Calculated properties

BaMg6Bi4 in I4/mmm; hybrid DFT (HSE06); computed energy gap including spin-orbit interaction 0.00 eV